Ag1 Zn4 (C2/m) by rVV10 => unit cell volume 160.1 Å³, number of formula units Z 2, volume per atom 16.01 Å³